Calculated properties

formula & symmetry & method & remark & ΔE_f [eV/atom] & lab value \\
\hline
KIn3Br4 & Pm-3m & r2SCAN+rVV10 & - & -1.00 & - \\
Hg3 Tl1 & Pm-3m & DFT-PBEsol & - & -0.03 & - \\
Ba4 Hg3 Pt1 & Im-3m & r2SCAN+rVV10 & - & -0.60 & - \\
Al2 O6 V3 & C2/m & r2SCAN+U & - & -2.62 & - \\
CoSe & F-43m & r2SCAN+rVV10 & - & -0.27 & CoSe (P63/mmc): formation enthalpy -14.6 kcal/mol (298 K) \\
Co1 Sc1 Si1 & Pnma & DFT (r2SCAN) & - & -0.78 & - \\
B1 Ni2 & I4/mcm & revPBE & doubtful: it includes the strain energy of another functional's geometry & -0.29 & formation enthalpy -63.8 kJ/mol (tetragonal, 298 K) \\
Cl5 Cs2 Nb1 S1 & I4mm & r2SCANh & - & -1.89 & - \\
Ba1 Nb7 O9 & P4/mmm & DFT (r2SCAN) & - & -2.52 & - \\
C1 Fe1 W1 & Pnma & DFT (r2SCAN) & - & 0.22 & - \\
NaBa7Nd4Zn24 & Cm & DFT (r2SCAN) & - & -0.27 & - \\
NbO(AsO4) & C2 & r2SCAN+D4 & - & -2.14 & - \\
Cu1 La2 O6 Tl1 & R-3 & DFT (r2SCAN) & - & -2.16 & - \\
In1 O8 Sb2 Y1 & P2/c & hybrid DFT (HSE06) & - & -1.97 & - \\
Ba1 Ni2 O6 Pb1 & P312 & DFT (r2SCAN) & - & -1.44 & - \\
Al1 N1 W2 & P63/mmc & DFT-PBEsol & - & -0.10 & - \\